amorphous Hf54Si46 oxynitride with 50% N by r2SCAN+rVV10 (remark: a learned potential made the glass) -> vibrational entropy (300 K) 2.01 k_B per atom, zero-point energy per atom 86.6 meV/atom
tetragonal BaMn4O8 (I4/m) by r²SCAN -> energy above the convex hull 61 meV/atom, atomisation energy per atom 5.13 eV per atom, DOS at E_F 0.20 per eV per atom, γ_bare 6.0 mJ/(mol K²), density 5.68 g/cm^3 [observed: BaMn4O8 (hollandite): density = 4.9 g/cm³]